DFT results

NbPd₁₂Al₃ (space group #123) by vdW-DF-C09 -> DOS within ~0.4 eV of E_F 0.551 states/eV per atom
Mg₃AuAg₂ (space group #164), neutral silver-on-gold antisite defect, 36-atom supercell by PBEsol (remark: doubtful) -> DOS within ~0.4 eV of E_F 0.265 states/eV per atom
TiIrAu (space group #12) by HSEsol -> DOS within ~0.4 eV of E_F 0.398 states/eV per atom
face-centered cubic Pd by r2SCAN-L -> DOS within ~0.4 eV of E_F 1.819 states/eV per atom
TiSn₂ (space group #70) by LDA -> DOS within ~0.4 eV of E_F 0.739 states/eV per atom
Ru2PtCuAl2 (space group P4/mmm), Ag substituting for Pt, 1 in 4 by r2SCAN+SOC -> DOS within ~0.4 eV of E_F 0.781 states/eV per atom
TiCo6Ge6 (space group P6/mmm) by HISS -> DOS within ~0.4 eV of E_F 0.250 states/eV per atom
In₃AlN₂P₂ (space group #25), neutral phosphorus-on-aluminum antisite defect, 32-atom supercell by r²SCAN -> DOS within ~0.4 eV of E_F 0.067 states/eV per atom
La₂YFe₂RuSi₆ (space group #12) by WC -> DOS within ~0.4 eV of E_F 0.690 states/eV per atom
Fe₄ZnGa (space group #12), parallel spin alignment by PBEsol -> DOS within ~0.4 eV of E_F 0.514 states/eV per atom, near-E_F spin polarization 2.91 %, maximum site-projected spin moment 2.228 Bohr magnetons
Ag6Cu (space group I4/mmm) by LDA -> DOS within ~0.4 eV of E_F 0.274 states/eV per atom
TaFeNi₂ (space group #123) by SCAN -> DOS within ~0.4 eV of E_F 0.571 states/eV per atom, near-E_F spin polarization -74.66 %, maximum site-projected spin moment 1.652 Bohr magnetons
Ni6InSn (space group P-6m2), neutral In-on-Ni antisite (site 1 of 2), 24-atom cell by AM05 -> DOS within ~0.4 eV of E_F 0.757 states/eV per atom
AlB₂P₃ (space group #156), under an applied pressure of 2.5 GPa by PBEsol -> DOS within ~0.4 eV of E_F 0.132 states/eV per atom
MgZr₂ (space group #12) by r²SCAN -> DOS within ~0.4 eV of E_F 0.747 states/eV per atom
Cu₃Sn (space group #194), niobium atom occupying a tin lattice site, 1/6 substitution by PBEsol -> DOS within ~0.4 eV of E_F 0.351 states/eV per atom
Sr₃Ga₂Al₂ (space group #12) by mBEEF -> DOS within ~0.4 eV of E_F 0.518 states/eV per atom
TaNb (space group #25) by MS1 -> DOS within ~0.4 eV of E_F 1.354 states/eV per atom, configurational energy (Fd3̄m ordering taken as zero) -0.622 meV/atom
HfV (space group #221), uudd state by PBEsol -> DOS within ~0.4 eV of E_F 1.307 states/eV per atom, maximum site-projected spin moment 1.590 Bohr magnetons, total energy difference ΔE relative to the FM-initialised state -80.18 meV per V atom
YCoBi₂ (space group #129) by PBEsol -> DOS within ~0.4 eV of E_F 0.620 states/eV per atom, near-E_F spin polarization -9.86 %, maximum site-projected spin moment 0.904 Bohr magnetons
Pt3Ni5 (space group R3m), no spin by LDA -> DOS within ~0.4 eV of E_F 2.149 states/eV per atom
CoNiAlSi₂ (space group #13) by EV93 -> DOS within ~0.4 eV of E_F 0.231 states/eV per atom
orthorhombic SrCuO₂, aluminum atom occupying a copper lattice site, 1/8 substitution by r²SCAN -> DOS within ~0.4 eV of E_F 0.221 states/eV per atom
A15 V3Au (space group Pm-3n), Pt substituting for Au, 1 in 8 by TASK (remark: doubtful: the cells may be in different spin or electronic states, so their differences needn't come from the stated change) -> DOS within ~0.4 eV of E_F 0.949 states/eV per atom, total spin moment m_s of the cell 13.94 Bohr magnetons